Simulation summary

* Mg3Mn5O4(BO3)4 (P1): r2SCAN+U me* (DOS) 5.7 mₑ, NC (300 K) 3.4e+20 cm^-3, energy offset of the next same-spin conduction band 0.10 eV, energy distance to the bottom of the conduction band of opposite spin 0.11 eV, hole mass 5.9 mₑ, mh* (DOS) 4.0 mₑ
* DyNi10Si2 (P4/nmm): r2SCAN total moment (4f moments not included) 0.00 μB per formula unit
* HgInAs (C2/m): TM computed Eg 0.0 eV
* PuFe2 (Fd-3m): r2SCAN K0 102 GPa
* InAl3P3As (Pmm2), +1.5% biaxial strain in the (001) plane: r2SCAN lowest ω_opt(Γ) (< 0 if imaginary) 77.02 1/cm, mean electronic dielectric constant ε∞ 8.106, long-wavelength refractive index n∞ averaged over polarisation directions 2.847
* UTaC2(10-12) surface (P6_3/mmc): r2SCAN surface formation energy 2.4 J/m^2
* CoPdSi (P4/nmm): HSE06 DOS within ~0.2 eV of EF 0.285 states/eV per atom
* Y4Zr4Pb3Sb (I4mm): r2SCAN (remark: doubtful) enthalpy of mixing ΔH_mix from the P4/nmm end members YZrPb and YZrSb -1.575 meV atom⁻¹